Compound; Symmetry; System; Method; Remark; Result
Ta3TiMn8Ga4; Pm-3m; lattice parameters set to Ta3TiMn8Al4 values; PBEsol; -; "density of states within about 0.4 eV of the Fermi level 0.744 states/eV per atom; spin polarisation near the Fermi level -76.62 %; largest spin moment on one atom 1.264 μB"
Y2CuGa(110) surface; P4/mmm; 7.3 Å thick layer; r2SCAN+SOC; -; work function 3.46 eV
AgMnSeF2; P4/mmm; -; r2SCAN; -; "elastic constant (C11) 219 GPa; elastic constant (C12) 70.0 GPa; elastic constant (C13) 31.4 GPa; elastic constant (C33) 69.4 GPa; elastic constant (C44) 19.3 GPa; elastic constant (C66) 33.7 GPa"
HgZn2Te3; Cc; -; r2SCAN; signs depend on the cell's orientation; "second-harmonic coefficient (d33) 150 pm/V; second-harmonic coefficient (d11) -106 pm/V; second-harmonic coefficient (d12) 101 pm/V; second-harmonic coefficient (d31) -72.4 pm/V; second-harmonic coefficient (d32) -71.3 pm/V; second-harmonic coefficient (d13) 1.71 pm/V"
K3Tl3OsO8; C2/m; -; r2SCAN; -; "electron density of states mass 3.2 m_e; effective density of conduction states at 300 K 1.5e+20 per cm³; distance to the next conduction band of its spin 0.05 eV; hole mass 3.9 m_e; hole density of states mass 3.6 m_e; effective density of valence states at 300 K 1.7e+20 per cm³"
In2Sn2O5; P-3m1; -; r2SCANh; -; calculated smallest direct gap 1.057 eV
P-3m1 Mg3Sb2(0001) on F-43m CdTe(111)B; -; -; r2SCAN+rVV10 with HSE06 band edges; -; "valence offset (film less substrate) 0.67 eV; conduction offset (film less substrate) -0.11 eV"
Rb2PbCeO4; P2/m; -; r2SCAN; -; "energy above hull 78 meV/atom; cohesive energy 4.65 eV/atom; density 6.39 g/cm³; formation energy with spin-orbit coupling -2.157 eV/atom"